Computed values

When Sn4S6TeSe in P1 is calculated with r2SCAN+D3(BJ), the mean nearest-neighbour (NN) distance of tellurium for a coordination number of 3 is 2.858 Å.